{"compound": "tetragonal Fe6Co6PtNi", "space_group": "P4mm", "method": "DFT-PBEsol", "remark": "another spin order may be lower", "net magnetic moment [μB per formula unit]": 27.98}
{"compound": "orthorhombic AsP4", "space_group": "Cmc2_1", "method": "HSEsol", "net magnetic moment [μB per formula unit]": 0.00}
{"compound": "rhombohedral HgRhF6", "space_group": "R-3", "method": "DFT-r2SCAN", "remark": "other calculations of this phase find no net moment", "net magnetic moment [μB per formula unit]": 1.00}
{"compound": "tetragonal BaCu2Ga2", "space_group": "I4/mmm", "method": "DFT-r2SCAN", "net magnetic moment [μB per formula unit]": 0.00}
{"compound": "Mg2Be2TiN4", "space_group": "R-3m", "method": "DFT-r2SCAN", "net magnetic moment [μB per formula unit]": 0.00}
{"compound": "orthorhombic MnCo2Sn3", "space_group": "Cmmm", "method": "DFT-r2SCAN", "net magnetic moment [μB per formula unit]": 0.00}
{"compound": "orthorhombic CPNF2", "space_group": "Pmn2_1", "method": "r2SCAN+D4", "net magnetic moment [μB per formula unit]": 0.00}
{"compound": "tetragonal ThNi2Sb2", "space_group": "P4/nmm", "method": "DFT-r2SCAN", "net magnetic moment [μB per formula unit]": 0.00}
{"compound": "tetragonal CdZn4Se5", "space_group": "I-4", "method": "r2SCAN+rVV10", "net magnetic moment [μB per formula unit]": 0.00}
{"compound": "triclinic Cu3Co3Te2O16", "space_group": "P1", "method": "r2SCAN+U", "net magnetic moment [μB per formula unit]": 1.00}
{"compound": "orthorhombic V3(O2)F13", "space_group": "Pnma", "method": "r2SCAN+U+rVV10", "net magnetic moment [μB per formula unit]": 0.00}
{"compound": "monoclinic LiIO2F2", "space_group": "P2_1", "method": "r2SCAN+rVV10", "net magnetic moment [μB per formula unit]": 0.00}